First-principles data

PET-MAD corrected by r2SCAN, by classical dynamics gives KNaSO$_4$ in P$\bar{3}$m1, trigonal (remark: an upper limit) a log₁₀ of the sodium self-diffusion coefficient (or its upper limit) from molecular dynamics with a DFT-corrected interatomic potential at 600 K with 2% of Na sites vacant of -7.15 cm²/s and a log Na-ion conductivity (or upper bound) at 600 K with 2% Na vacancies of -2.69 log₁₀ of S/cm.